SiC (P-3m1) (carriers: holes) was studied in full matrix elements in PBEsol, on HSE06's bands, where its hole mobility calculated with full matrix elements equals 110 cm²/Vs.